r2SCAN+D3(BJ) gives monoclinic GaIn₂BiTe₆ (Cm) a volume of the conventional unit cell (20 atoms) of 659.7 Å³ and a volume per atom of 32.98 Å³.
r2SCAN+rVV10 gives Li2CaGeBr6 (C2/c) a volume of the conventional unit cell of 1143 Å³, a number of atoms in the cell of 40 and a volume per atom of 28.57 Å³.
DFT-PBE gives spinel Y2CdS4 (Fd-3m) a volume of the conventional unit cell (Z = 8) of 1439 Å³.
SevenNet-l3i5 (machine-learned potential) predicts that orthorhombic Pd₃CuNi₂Co₂ (Pmm2) has a volume of the conventional unit cell (Z = 1) of 101.4 Å³.